Calculated properties

We ran DFT-LDA on wurtzite GeC in P63mc (-2.25% biaxial strain in the (0001) plane) and found that its volume per atom is 11.2 A^3/atom. When Zr2Tc in Cmcm is calculated with r²SCAN, the volume per atom is 19.6 A^3/atom.